Simulation summary

Within DFT (r2SCAN), Am$_3$GaMnS$_7$ (P6$_3$) is found to have an electron occupation of the 3d subshell per manganese atom of 5.3, a Mn 3d-band center vs. E$_F$ (occupied states) of -3.13 eV, an electron occupation of the 4s subshell per gallium atom of 0.9, a Ga 4s-band center vs. E$_F$ (occupied states) of -7.99 eV, an electron occupation of the 4p subshell per gallium atom of 1.6 and an electron occupation of the 6d subshell per americium atom of 1.9.